DFT results

r²SCAN+rVV10 run on Bi3Sb in Pmm2, #25 finished: electronic DOS at the Fermi energy = 0.075 per eV per atom
DFT (r2SCAN) run on WCr4Pt in F-43m finished: electronic DOS at the Fermi energy = 1.12 per eV per atom